Ag3Cd2BiO6 [C2/m, No. 12] by r²SCAN -> cell volume (Z = 2) 376.7 Å³
Sb2AsPO8 [Pm, No. 6] by SevenNet-0+D3(BJ) (machine-learned potential) -> cell volume V 170.7 Å³, number of formula units Z 1
Cs6ZnAs2Te [R-3m, No. 166] by r2SCAN+rVV10 -> cell volume V (hexagonal axes) 1454 Å³, number of formula units Z 3
Ba3GaS4Cl [Pnma] by r2SCAN+rVV10 -> unit cell volume (36 atoms) 987.1 Å³, volume per atom 27.42 Å³
Cu2GeS3 [Imm2, No. 44] by r²SCAN -> unit cell volume (12 atoms) 219.5 Å³
InSnBr3 [R-3, No. 148] by MACE-MPA-0 (machine-learned potential) -> cell volume V (hexagonal axes, 30 atoms) 1242 Å³
LiTaNb2O8 [Cm, No. 8] by GGA-PBEsol -> cell volume V (Z = 2) 318.3 Å³, volume per atom 13.26 Å³
Bi7Sb [R3m, No. 160] by MACE-MPA-0 (machine-learned potential) -> conventional cell volume (hexagonal axes, Z = 3) 876.2 Å³
GaAlP2 [P-4m2, No. 115] by PET-OMat-S (machine-learned potential) -> unit-cell volume (4 atoms) 83.52 Å³
AgMn2AlTe4 [C2, No. 5] by r2SCAN+rVV10 -> unit-cell volume 457.4 Å³, number of atoms in the cell 16, volume per atom 28.59 Å³
GaAlN2 [Pmc21, No. 26] by GGA-PBE -> volume of the unit cell 89.53 Å³, number of atoms in the cell 8, volume per atom 11.19 Å³
Pt2GeSn [Pmmn, No. 59] by r²SCAN -> unit cell volume 149.2 Å³, number of formula units Z 2
Ga5Sn [Cmmm, No. 65] by r²SCAN -> unit cell volume (12 atoms) 236.4 Å³
Sr5CaAg4Zn2 [C2/m] by GGA-PBEsol -> unit cell volume 660.1 Å³, number of atoms in the cell 24
SrI2 [Fm-3m, No. 225] by PW91 -> cell volume V (12 atoms) 523.6 Å³, volume per atom 43.63 Å³
GaBrI2 [C2/m, No. 12] by LDA -> cell volume (16 atoms) 584.3 Å³
Ba3HfSnO7 [I4mm, No. 107] by GGA-PBEsol -> unit cell volume 369.0 Å³, number of formula units Z 2, volume per atom 15.38 Å³
Sb3GaSeS3Te2 [Cm, No. 8] by rVV10 -> conventional cell volume (20 atoms) 560.8 Å³
SnIF [Pnma] by r2SCAN+rVV10 -> cell volume V (Z = 4) 319.7 Å³
Fe2NiGa [F-43m, No. 216] by r2SCAN-L -> volume of the unit cell (Z = 4) 187.8 Å³
VWRhPd [Pmmm, No. 47] by mBEEF -> unit-cell volume (4 atoms) 55.71 Å³
RhZnSn [F-43m, No. 216] by GGA-PBEsol -> unit cell volume 221.4 Å³, number of formula units Z 4
RbNaPb2P2 [P3m1] by GGA-PBEsol -> conventional cell volume 176.7 Å³, number of atoms in the cell 6
HfZrCu [Cmcm, No. 63] by r²SCAN -> cell volume 227.2 Å³, number of formula units Z 4